Calculated properties

LiInSe2 (I41/amd, tetragonal); MACE-MPA-0 (machine-learned potential); unit cell volume: 360.4 Å³; number of formula units Z: 4
α-BeI2 (Ibam); PET-OMAD-S+D3(BJ) (machine-learned potential); unit cell volume: 359.5 Å³; number of formula units Z: 4; volume per atom: 29.96 Å³
LiTl4GaO4 (I-4, tetragonal); r2SCAN; unit cell volume: 379.2 Å³; number of atoms in the cell: 20; volume per atom: 18.96 Å³
ReCl6 (P-31m, trigonal); rev-vdW-DF2; unit cell volume: 165.7 Å³; number of atoms in the cell: 7
SrMgYTaO6 (F-43m, cubic); HSE06; unit cell volume: 488.0 Å³; number of formula units Z: 4; volume per atom: 12.20 Å³
RbNa(OH)2 (I4/mcm, tetragonal); r2SCAN+rVV10; unit cell volume: 305.8 Å³; number of formula units Z: 4
β-cristobalite SiO2 (I-42d, tetragonal); mBEEF; unit cell volume (12 atoms): 182.8 Å³
ZrGe2Si3N8 (Pm); PBEsol; unit cell volume: 168.8 Å³; number of formula units Z: 1
ilmenite-type MgSnO3; revPBE; unit cell volume (hexagonal axes, Z = 6): 367.2 Å³; volume per atom: 12.24 Å³
CsSc4GeS4 (R-3m, rhombohedral); r2SCAN; unit cell volume (hexagonal axes, 30 atoms): 647.7 Å³
beta-Si3N4 (P63/m); r2SCAN; unit cell volume: 145.6 Å³; number of formula units Z: 2
Ga4SnSb2Te (I-42m); HSE06; unit cell volume: 472.5 Å³; number of atoms in the cell: 16
VOCl (Pmmn, orthorhombic); PBE+U; unit cell volume: 115.0 Å³; number of formula units Z: 2
InAl2P3 (Immm); r2SCAN; unit cell volume (12 atoms): 212.3 Å³
Ac3In (Pm-3m, cubic); r2SCAN+rVV10; unit cell volume (Z = 1): 150.2 Å³
NbMoSi4 (C2/m, monoclinic); r2SCAN+D3(BJ); unit cell volume (12 atoms): 165.2 Å³; volume per atom: 13.77 Å³
KNaAu4 (P63mc, hexagonal); PBE; unit cell volume (12 atoms): 267.8 Å³; volume per atom: 22.32 Å³
Cd2PdCuP2 (P-6m2, hexagonal); PBEsol; unit cell volume (6 atoms): 102.6 Å³; volume per atom: 17.11 Å³
SrAgSF (P4/nmm, tetragonal); PET-OMAD-S (machine-learned potential); unit cell volume: 145.2 Å³; number of atoms in the cell: 8; volume per atom: 18.15 Å³
PaTaO5 (Pma2, orthorhombic); PBEsol; unit cell volume (14 atoms): 198.7 Å³
GeSi3 (Fmm2, orthorhombic); Tersoff (force field); unit cell volume: 350.9 Å³; number of formula units Z: 4
MgTe (R-3m, rhombohedral); r2SCAN+rVV10; unit cell volume (hexagonal axes, Z = 6): 439.1 Å³
C2N4O4Te3 (C2/c); rVV10; unit cell volume: 899.3 Å³; number of formula units Z: 4
VC (P63/mmc, hexagonal); LAK; unit cell volume (Z = 2): 43.15 Å³
Ta2CrOs (Fm-3m, cubic); r2SCAN; unit cell volume (Z = 4): 245.3 Å³
RhCuSn4 (I41/amd); r2SCAN; unit cell volume: 516.7 Å³; number of atoms in the cell: 24
BaMg2Cu2 (I4/mmm, tetragonal); HSE03+SOC; unit cell volume: 245.1 Å³; number of atoms in the cell: 10
AlGaAs2 (P3m1); GFN1-xTB (tight binding); unit cell volume: 91.19 Å³; number of atoms in the cell: 4
K2ClBr (R-3m, rhombohedral); MACE-MPA-0 (machine-learned potential); unit cell volume (hexagonal axes): 420.9 Å³; number of formula units Z: 3
Pb4Ge3Sn (R3m); PBEsol; unit cell volume (hexagonal axes, 24 atoms): 793.4 Å³; volume per atom: 33.06 Å³
Ca3CdO4 (Imm2, orthorhombic); r2SCAN; unit cell volume (16 atoms): 256.8 Å³
B2 CdTe; OFR2; unit cell volume: 51.70 Å³; number of formula units Z: 1